Calculated properties

With HSE06 hybrid DFT, we obtain for monoclinic RbBi2SeO3F5 (P2_1/c, No. 14) a calculated least direct gap of 4.80 eV, a calculated band gap with spin-orbit coupling of 3.96 eV and a calculated least direct gap with spin-orbit coupling of 3.96 eV.
With r2SCAN meta-GGA, we obtain for tetragonal CuVSi2 (P4/nmm, No. 129) a mean Bader basin volume (V) of 10.0 Å³, a mean Bader basin volume (Cu) of 11.5 Å³ and a mean Bader basin volume (Si) of 14.3 Å³.
With r2SCAN meta-GGA, we obtain for Sc7Ge4 (C2/m) a largest atomic moment of 0.22 μB, a magnetisation of 0.00 T, a size of the spin polarisation at Fermi level of 0.00 % and a lead of parallel spins over the best other order of -10 meV per magnetic atom.
With r2SCAN meta-GGA, we obtain for monoclinic U2LiNa3S6 (C2/m, No. 12) an electrons per atom (filled shells, U 6d) of 2.4, an electrons per atom (filled shells, U 5f) of 2.9, a band centre from the Fermi level (filled shells, U 5f) of -1.24 eV, an electrons per atom (filled shells, S 3p) of 4.7 and a band centre from the Fermi level (filled shells, S 3p) of -3.20 eV.
With r2SCAN meta-GGA, we obtain for tetragonal ZnAgTl2F6 (I4/mmm, No. 139) an electron density of states mass of 5.6 m_e, an effective density of conduction states at 300 K of 3.3e+20 per cm³, a distance to the next conduction band of its spin of 3.92 eV, a hole mass of 1.3 m_e, a hole density of states mass of 1.5 m_e and an effective density of valence states at 300 K of 4.6e+19 per cm³.
Calculations on tetragonal AgPd4Mn (P4/mmm, No. 123) with DFT (PBEsol) yield a shear modulus of 59 GPa and a Young's modulus of 159 GPa.
With DD-RSH-CAM, we obtain for an interstitial sodium atom in low quartz (SiO2) (remark: further charges may be stable) a transition level above valence band (+1/0) of 9.74 eV and a transition level below conduction band (+1/0) of 1.20 eV.
Calculations on triclinic TlC6OF5 (P-1, No. 2) with GW (G0W0 from r2SCAN) yield a calculated least direct gap of 5.07 eV, a quasiparticle weight at valence top of 0.80, a quasiparticle weight at conduction bottom of 0.84, a calculated band gap with spin-orbit coupling of 4.91 eV and a calculated least direct gap with spin-orbit coupling of 5.00 eV.
With r2SCAN meta-GGA, we obtain for a neutral Bi vacancy in Bi2O2(SO4) (C2/c) (Bi-rich) a formation energy of 6.2 eV.
Calculations on hexagonal KRb2As (P6_3/mmc, No. 194) (under biaxial strain of -0.5% in the (0001) plane) with WC yield a density of states within about 0.2 eV of the Fermi level of 0.564 states/eV per atom.
Calculations on orthorhombic Al2Mn3B2 (Cmmm, No. 65) (↑↓↑↓ spin stacking of (001) planes) with r2SCAN meta-GGA yield a volume of 11 Å³/atom.
With r2SCAN meta-GGA, we obtain for monoclinic Mo3WVNb (P2_1/m, No. 11) a width of hyperbolic range of 0.00 eV and a mean interband ε2 from 800 to 2500 nm of 40.
With r2SCAN meta-GGA, we obtain for the tetragonal NiRh8 (001) surface (I4/mmm, No. 139) (5.6 Å slab) a mean distance to the nearest neighbour of 2.582 Å, a distance between the film's outermost nuclei of 3.658 Å and a shortest distance between two atoms of 2.537 Å.
Calculations on tetragonal NbTiN (P4/nmm, No. 129) with r2SCAN meta-GGA yield a formation energy of -1.2 eV/atom.
Calculations on zeta-Mn2N (Pbcn, No. 60) with r2SCAN meta-GGA yield a vibrational free energy (50 K) of 52 meV/atom, a vibrational free energy (100 K) of 50 meV/atom, a vibrational free energy (200 K) of 39 meV/atom, a vibrational free energy (298 K) of 19 meV/atom, a vibrational free energy (600 K) of -80 meV/atom and a vibrational free energy (1000 K) of -270 meV/atom.
With r2SCAN+U, we obtain for Ca2CoSbO6 (P21/m) an elastic constant (C46) of 0.6 GPa.
With r2SCAN meta-GGA, we obtain for the cubic MgLiP (110) surface (P-43m, No. 215) a surface energy of 0.8 J/m2.
With r2SCAN+rVV10 with HSE06 band edges, we obtain for Fm-3m LaMg3(110) on P42/mnm MgF2(110) (remark: this method failed a lab check: a barrier's change between two metals on one substrate) an electron barrier of 2.06 eV and a hole barrier of 7.57 eV.
Calculations on cubic Mg2Ca (Fd-3m, No. 227) with r2SCAN meta-GGA yield a wavelength (dip in reflectance) of 440 nm and a reflectance (dip in reflectance) of 53 %.
With r2SCAN shifted to the HSE06 gap, we obtain for tetragonal TaZrScO6 (P4_2nm, No. 102) a refractive index at long wavelengths of 2.09, an electronic permittivity of 4.36, a refractive index at 589 nm of 2.14, a birefringence at long wavelengths of 0.105, a birefringence at 589 nm of 0.109 and a Abbe number of 33.
Calculations on rhombohedral SnSc3Na3Se8 (R-3m, No. 166) with r2SCAN+rVV10 yield an energy above hull of 18 meV/atom, a cohesive energy of 4.29 eV/atom, a density of 4.38 g/cm³ and a formation energy with spin-orbit coupling of -1.547 eV/atom.
With r2SCAN+rVV10 with HSE06 band edges, we obtain for magnesium incorporated on the copper sublattice in monoclinic Ta2Cu3Tl3S8 (C2, No. 5) (4c site (0.13, 0.25, 0.68)) (remark: further charges may be stable) a transition level above valence band (+1/0) of 2.12 eV and a transition level below conduction band (+1/0) of 0.49 eV.
With r2SCAN meta-GGA, we obtain for orthorhombic Sn2Sc (Cmmm, No. 65) a resistivity times mean free path along worst axis of 20.9 ×10⁻¹⁶ Ω m².
With r2SCAN+U, we obtain for Li4CrPaO6 (C2) an electron density of states mass of 17 m_e, an effective density of conduction states at 300 K of 1.7e+21 per cm³, a distance to the next conduction band of its spin of 0.01 eV, a hole mass of 15 m_e, a hole density of states mass of 13 m_e and an effective density of valence states at 300 K of 1.1e+21 per cm³.